Computed values

We ran r²SCAN on cubic GaLiMoRu (F-43m) and found that its heat capacity at constant volume (50 K) is 14.8 J/(mol K), its heat capacity at constant volume (100 K) is 45.6 J/(mol K), its heat capacity at constant volume (200 K) is 75.6 J/(mol K), its heat capacity at constant volume (298 K) is 87.2 J/(mol K), its heat capacity at constant volume (600 K) is 96.4 J/(mol K) and its heat capacity at constant volume (1000 K) is 98.4 J/(mol K).
We ran r²SCAN on tetragonal Ge2Rh2Y (I4/mmm) and found that its vibrational entropy at 50 K is 14.0 J/(mol K), its vibrational entropy at 100 K is 52.5 J/(mol K), its vibrational entropy at 200 K is 118.5 J/(mol K), its vibrational entropy at 298 K is 164.0 J/(mol K), its vibrational entropy at 600 K is 248.0 J/(mol K) and its vibrational entropy at 1000 K is 311.5 J/(mol K).
We ran r²SCAN+rVV10 on amorphous In79Sn13Ga8 oxide (remark: a learned potential made the glass) and found that its vibrational entropy at 300 K is 2.63 k_B per atom and its ZPE is 61.8 meV/atom.
We ran r²SCAN on orthorhombic B3HfTi (Cmcm) and found that its E_hull is 7 meV/atom, its cohesive energy of the solid is 6.92 eV atom⁻¹, its total DOS at the Fermi energy is 0.24 per eV per atom, its bare Sommerfeld coefficient is 2.85 mJ/(mol K²), its density is 8.43 g/cm³ and its SOC-corrected formation energy is -0.992 eV atom⁻¹.
When orthorhombic Lu2O4Zn (Pnma) is calculated with PET-MAD, harmonic, on a structure that the potential relaxed and DFT didn't, the edge ratio ν_high/ν_low of the lowest-lying vibrational band gap predicted by an ML potential (1 for a gapless spectrum) is 1.05, the zero-point energy from a machine-learned potential is 55.9 meV/atom and the harmonic lattice entropy at 298 K from ML force field phonons is 163.8 J/(mol K).
We ran r²SCAN on vuagnatite (AlCaHO5Si) and found that its vibrational entropy at 50 K is 2.7 J/(mol K), its vibrational entropy at 100 K is 16.2 J/(mol K), its vibrational entropy at 200 K is 61.2 J/(mol K), its vibrational entropy at 298 K is 107.1 J/(mol K), its vibrational entropy at 600 K is 221.4 J/(mol K) and its vibrational entropy at 1000 K is 322.2 J/(mol K).
When Lu2Mo2C3 (C2/m) is calculated with PBEsol+DMFT, the Sommerfeld coefficient γ is 5.313 mJ/(mol K²).
We ran r²SCAN on hexagonal AuIrPtZn3Zr3 (P-6) and found that its E_hull is 0.0 meV/atom, its cohesive energy of the solid is 4.95 eV atom⁻¹, its total DOS at the Fermi energy is 0.47 per eV per atom, its bare Sommerfeld coefficient is 9.90 mJ/(mol K²), its density is 11.12 g/cm³ and its SOC-corrected formation energy is -0.772 eV atom⁻¹.
When trigonal Al2O8Si2Sr (P-3c1) is calculated with r²SCAN, harmonic, at constant volume, the harmonic vibrational heat capacity at 298 K calculated with r2SCAN is 208 J/(mol K).
We ran r²SCAN+rVV10 on monoclinic BP2Rb3 (C2/c) and found that its heat capacity at constant volume (50 K) is 72.6 J/(mol K), its heat capacity at constant volume (100 K) is 103.8 J/(mol K), its heat capacity at constant volume (200 K) is 124.8 J/(mol K), its heat capacity at constant volume (298 K) is 133.2 J/(mol K), its heat capacity at constant volume (600 K) is 143.4 J/(mol K) and its heat capacity at constant volume (1000 K) is 147.0 J/(mol K).
We ran r²SCAN on La6Mg23Si (Fm-3m) and found that its E_hull is 0.0 meV/atom, its cohesive energy of the solid is 2.43 eV atom⁻¹, its total DOS at the Fermi energy is 0.66 per eV per atom, its bare Sommerfeld coefficient is 46.8 mJ/(mol K²) and its density is 2.99 g/cm³.
When orthorhombic MgO3V (Cmcm) is calculated with r²SCAN, quasi-harmonic to first order, at constant pressure, with the electrons' part, if any, the Cp(300 K) from r2SCAN is 90.0 J/(mol K).
We ran r²SCAN on cubic CoFe (Fd-3m) and found that its E_hull is 120 meV/atom, its cohesive energy of the solid is 4.79 eV atom⁻¹, its total DOS at the Fermi energy is 0.64 per eV per atom, its bare Sommerfeld coefficient is 3.02 mJ/(mol K²) and its density is 8.40 g/cm³. In experiments on CoFe (wairauite, Pm-3m), the density is 8.2 g/cm³.
When monoclinic HgC4N3H5Cl2 (P2_1/m) is calculated with r²SCAN+rVV10, the vibrational entropy at 50 K is 42 J/(mol K), the vibrational entropy at 100 K is 99 J/(mol K), the vibrational entropy at 200 K is 183 J/(mol K), the vibrational entropy at 298 K is 248 J/(mol K), the vibrational entropy at 600 K is 400 J/(mol K) and the vibrational entropy at 1000 K is 544 J/(mol K).
We ran r²SCAN on Sr4Zr3TiO12 (P-1) and found that its heat capacity at constant volume (50 K) is 80 J/(mol K), its heat capacity at constant volume (100 K) is 196 J/(mol K), its heat capacity at constant volume (200 K) is 340 J/(mol K), its heat capacity at constant volume (298 K) is 408 J/(mol K), its heat capacity at constant volume (600 K) is 472 J/(mol K) and its heat capacity at constant volume (1000 K) is 488 J/(mol K).
When tetragonal AgHf2Ti (P4/mmm) is calculated with r²SCAN, the E_hull is 62 meV/atom, the cohesive energy of the solid is 5.09 eV atom⁻¹, the total DOS at the Fermi energy is 0.79 per eV per atom, the bare Sommerfeld coefficient is 7.48 mJ/(mol K²), the density is 10.9 g/cm³ and the SOC-corrected formation energy is -0.017 eV atom⁻¹.
When a-W-Y-N (15 at.% Y and 13 at.% N, balance W) is calculated with r²SCAN (remark: a learned potential made the glass; the alloy has partly unmixed), the D(EF) is 0.61 per eV per atom and the band-structure Sommerfeld coefficient γ_band is 1.7 ×10⁻⁴ k_B/K per atom.
We ran r²SCAN+rVV10 on C (P6/mmm) and found that its E_hull is 12 meV/atom, its cohesive energy of the solid is 7.70 eV atom⁻¹, its total DOS at the Fermi energy is 0.015 per eV per atom, its bare Sommerfeld coefficient is 0.04 mJ/(mol K²) and its density is 2.15 g/cm³. When C (diamond, Fd-3m) is measured, the cohesive energy is 7.42 eV per atom (Born-Haber cycle). When C (graphite, P63/mmc) is measured, the Sommerfeld coefficient is 0.0138 mJ/(mol K²) (single crystal, natural crystal, measured down to 0.4 K, low-temperature calorimetry) and the density is 2.267 g/cm³ (288 K, X-ray density).
We ran PBEsol+DMFT on the (10-10) surface of Ni2Zn2Ge (P-3m1) (13.6 Å film) and found that its Sommerfeld coefficient γ is 5.585 mJ/(mol K²).
When cubic GePtTe (P2_13) is calculated with r²SCAN, the heat capacity at constant volume (50 K) is 22.2 J/(mol K), the heat capacity at constant volume (100 K) is 50.1 J/(mol K), the heat capacity at constant volume (200 K) is 66.9 J/(mol K), the heat capacity at constant volume (298 K) is 71.1 J/(mol K), the heat capacity at constant volume (600 K) is 73.8 J/(mol K) and the heat capacity at constant volume (1000 K) is 74.4 J/(mol K).
When tetragonal CrCuGa2Ir2Ti2 (P-4m2) (+1.5% uniaxial strain along [100], other dimensions held) is calculated with PBEsol+DMFT, the Sommerfeld coefficient γ is 44.728 mJ/(mol K²).
When Cr4InGeC2 (P-6m2) is calculated with r²SCAN, the E_hull is 2 meV/atom, the cohesive energy of the solid is 4.46 eV atom⁻¹, the total DOS at the Fermi energy is 0.46 per eV per atom, the bare Sommerfeld coefficient is 8.72 mJ/(mol K²) and the density is 6.82 g/cm³.
We ran r²SCAN on tetragonal AuHf2Nb (P4/mmm) and found that its E_hull is 58 meV/atom, its cohesive energy of the solid is 5.93 eV atom⁻¹, its total DOS at the Fermi energy is 0.88 per eV per atom, its bare Sommerfeld coefficient is 8.24 mJ/(mol K²), its density is 13.78 g/cm³ and its SOC-corrected formation energy is -0.307 eV atom⁻¹.
We ran r²SCAN+rVV10 on orthorhombic Ba2BiSbSe5 (Cmc2_1) and found that its E_hull is 49 meV/atom, its cohesive energy of the solid is 3.84 eV atom⁻¹, its total DOS at the Fermi energy is 0.016 per eV per atom, its bare Sommerfeld coefficient is 0.36 mJ/(mol K²), its density is 5.95 g/cm³ and its SOC-corrected formation energy is -1.223 eV atom⁻¹.
When hexagonal NiS8Ta4 (P6_3/mmc) is calculated with r²SCAN, the E_hull is 0.0 meV/atom, the cohesive energy of the solid is 5.79 eV atom⁻¹, the total DOS at the Fermi energy is 0.27 per eV per atom, the bare Sommerfeld coefficient is 8.2 mJ/(mol K²), the density is 7.47 g/cm³ and the SOC-corrected formation energy is -1.166 eV atom⁻¹.
We ran harmonic phonons (r²SCAN+U, with PBEsol+U's Born charges) on ScV2O6 (Cm) and found that its first phononic bandgap edge ratio f_upper/f_lower from r2SCAN+U (1 when there is no gap) is 1.06, its phonon zero-point energy EZP from r2SCAN with a Hubbard U correction is 73.5 meV/atom, its vibrational entropy at 298 K (r2SCAN+U) is 162.0 J/(mol K) and its r2SCAN+U harmonic constant-volume heat capacity at 298 K is 163.8 J/(mol K).
When Ti6Ga2C (P4/mmm) is calculated with PBEsol+DMFT, the Sommerfeld coefficient γ is 32.958 mJ/(mol K²).
When orthorhombic Pt2RhYZn3Zr2 (Amm2) is calculated with r²SCAN, the E_hull is 62 meV/atom, the cohesive energy of the solid is 4.91 eV atom⁻¹, the total DOS at the Fermi energy is 0.75 per eV per atom, the bare Sommerfeld coefficient is 16.02 mJ/(mol K²), the density is 9.93 g/cm³ and the SOC-corrected formation energy is -0.832 eV atom⁻¹.
When monoclinic Au2Bi2Pd (C2/m) is calculated with r²SCAN, the E_hull is 70 meV/atom, the cohesive energy of the solid is 3.18 eV atom⁻¹, the total DOS at the Fermi energy is 0.45 per eV per atom, the bare Sommerfeld coefficient is 5.30 mJ/(mol K²), the density is 13.8 g/cm³ and the SOC-corrected formation energy is -0.021 eV atom⁻¹.
We ran PBEsol+DMFT on cubic Pd2Sc (Fd-3m) and found that its Sommerfeld coefficient γ is 3.822 mJ/(mol K²).
We ran r²SCAN on monoclinic Au2Ca2In3Zn (Cm) and found that its E_hull is 17 meV/atom, its cohesive energy of the solid is 3.06 eV atom⁻¹, its total DOS at the Fermi energy is 0.36 per eV per atom, its bare Sommerfeld coefficient is 6.72 mJ/(mol K²), its density is 8.13 g/cm³ and its SOC-corrected formation energy is -0.617 eV atom⁻¹.
We ran r²SCAN on cubic H6PtRb2 (Fm-3m) and found that its vibrational entropy at 50 K is 39.6 J/(mol K), its vibrational entropy at 100 K is 83.7 J/(mol K), its vibrational entropy at 200 K is 141.3 J/(mol K), its vibrational entropy at 298 K is 182.7 J/(mol K), its vibrational entropy at 600 K is 279.9 J/(mol K) and its vibrational entropy at 1000 K is 370.8 J/(mol K).